[r2SCAN+rVV10] Y2MoTe3O12 [Pnma, no. 62]: cell volume (72 atoms) = 1000 Å³
[PBEsol] tantalum niobium nitride TaNbN [P4/nmm, no. 129]: cell volume (Z = 2) = 77.12 Å³
[BEEF-vdW] Y3Ni2Au intermetallic [P4/mmm, no. 123]: cell volume (6 atoms) = 126.1 Å³
[HSE06] NbAl2 intermetallic [P6/mmm, no. 191]: cell volume = 48.32 Å³, number of formula units Z = 1